Simulation summary

compound & space group & system & functional & result \\
\hline
MgNiGe2O6 & R3 & - & r2SCAN meta-GGA & density 5.58 g/cm³; energy above competing phases 16 meV/atom; cohesive energy 5.05 eV/atom \\
La2Pd3Zn & Fmmm & - & r2SCAN meta-GGA & absorption of a small sphere in water (400 to 700 nm) 17 μm²/μm³; absorption of a small sphere in water (700 to 1350 nm) 7.0 μm²/μm³ \\
C24H22N2O22V2 & P-1 & - & r2SCAN+rVV10 & energy above hull 129 meV/atom; cohesive energy 5.23 eV/atom; density 1.92 g/cm³ \\
LaAuInGa & F-43m & 197Au Mössbauer spectrum & r2SCAN meta-GGA & quadrupole splitting (Au) 0.00 mm/s \\